Simulation summary

Mg<sub>2</sub>Pd<sub>9</sub>In (P4/mmm), neutral Mg vacancy, 24-atom supercell, elemental reference states by PET-MAD-S 1.6 (machine-learned potential) => E<sub>f</sub> 3.20 eV
pyrochlore AgSbO<sub>3</sub>, neutral Ag vacancy, Ag-rich limit by DFT-r2SCAN (remark: Another defect let the crystal relax to a form that is 4 meV per atom lower, so the crystal is unstable at 0 K, and these numbers are for the undistorted form) => E<sub>f</sub> 1.48 eV